| Crystal | Space group | Theory | Reuss bulk modulus at 300 K by r2SCAN [GPa] |
|---|---|---|---|
| tetragonal CoTaO₄ | P4̄2₁m | r2SCAN, Reuss's bound at 300 K | 240.6 |
| hexagonal Na₆ZnO₄ | P6₃mc | r2SCAN, Reuss's bound at 300 K | 56.0 |